First-principles data

Ca₃V₂O₈ (space group C2/m, #12) by HSE06 -> volume of the unit cell (26 atoms) 341.9 Å³, volume per atom 13.15 Å³
Suzuki-type Li₆MgBr₈ (space group Fm3̄m, #225) by r2SCAN -> volume of the unit cell 1324 Å³, number of atoms in the cell 60